Calculated properties

intermetallic K3SnBi2 [Cmcm], wavelength: 1064, thickness: 10 by r2SCAN+rVV10 => lowest plasma energy Ep over electric-field directions 0.76 eV, second-largest principal plasma energy ħω_p as a fraction of the largest 0.97, width of the transparency window above the lowest plasmon 0.00 eV, optical reflectivity at a wavelength of 1064 nm 67 %, localized surface plasmon resonance quality factor −ε1/ε2 at 1064 nm 3.62, L* colour parameter 86
MgSc2S3 [I4/mmm] by DFT-r2SCAN => lowest plasma energy Ep over electric-field directions 1.08 eV, second-largest principal plasma energy ħω_p as a fraction of the largest 1, planar-surface αs 47 %, visible light transmittance of a film 200 nm thick 0.00 %, localized surface plasmon resonance quality factor −ε1/ε2 at 555 nm 0.11, optical reflectivity at a wavelength of 555 nm 42 %
Nd14Cu2P6S7 [P63/mmc] by DFT-r2SCAN => lowest plasma energy Ep over electric-field directions 2.30 eV, second-largest principal plasma energy ħω_p as a fraction of the largest 1, planar-surface αs 51 %, visible light transmittance of a film 10 nm thick 76 %, localized surface plasmon resonance quality factor −ε1/ε2 at 633 nm 0.00, optical reflectivity at a wavelength of 633 nm 7 %